Calculations on tetragonal Au1 Ca2 N1 Rh1 (P4/mmm) with r²SCAN yield a CIE 1976 lightness of 83, a CIE a* of -3, a CIELAB b* (+ yellow, − blue) of 5 and a metric chroma C*ab of 6.
With r²SCAN, we obtain for tetragonal Be5 Pd1 Rh4 (P4/mmm) a CIE 1976 lightness of 77, a CIE a* of 7, a CIELAB b* (+ yellow, − blue) of 7 and a metric chroma C*ab of 10.
Calculations on orthorhombic Au1 Ca1 Sr1 Zn1 (Amm2) with r²SCAN yield a CIE 1976 lightness of 83, a CIE a* of 5, a CIELAB b* (+ yellow, − blue) of 11 and a metric chroma C*ab of 13.
Calculations on cubic Ir7 Mg4 P6 (Im-3m) with r²SCAN yield a CIE 1976 lightness of 76, a CIE a* of -2, a CIELAB b* (+ yellow, − blue) of 3 and a metric chroma C*ab of 4.
Calculations on hexagonal Co1 Fe1 Pt1 (P63/mmc) with r²SCAN yield a CIE 1976 lightness of 84, a CIE a* of -2, a CIELAB b* (+ yellow, − blue) of 1 and a metric chroma C*ab of 2.
With r²SCAN, we obtain for monoclinic Co4 Pd1 S8 (C2/m) a CIE 1976 lightness of 73, a CIE a* of 0.00, a CIELAB b* (+ yellow, − blue) of -2 and a metric chroma C*ab of 2.
With r²SCAN, we obtain for cubic Ca1 In1 Mg1 Zn1 (F-43m) a CIE 1976 lightness of 90, a CIE a* of -5, a CIELAB b* (+ yellow, − blue) of 16 and a metric chroma C*ab of 17.
With r²SCAN, we obtain for tetragonal La1 Ni4 Zn2 (I4/mmm) a CIE 1976 lightness of 82, a CIE a* of -1, a CIELAB b* (+ yellow, − blue) of 3 and a metric chroma C*ab of 4.
Calculations on Pt2AsO6 (P42/mnm) with r²SCAN yield a CIE 1976 lightness of 57, a CIE a* of 20, a CIELAB b* (+ yellow, − blue) of 8 and a metric chroma C*ab of 21.
With r²SCAN, we obtain for Sr4AgIn3 (P4/mmm) a CIE 1976 lightness of 80, a CIE a* of 4, a CIELAB b* (+ yellow, − blue) of 2 and a metric chroma C*ab of 4.
With r²SCAN, we obtain for orthorhombic Mo6 Nb5 Zr1 (Immm) a CIE 1976 lightness of 79, a CIE a* of 3, a CIELAB b* (+ yellow, − blue) of -1 and a metric chroma C*ab of 3.
Calculations on orthorhombic Mo1 Ru1 Si1 (Pnma) with r²SCAN yield a CIE 1976 lightness of 82, a CIE a* of 0.00, a CIELAB b* (+ yellow, − blue) of 4 and a metric chroma C*ab of 4.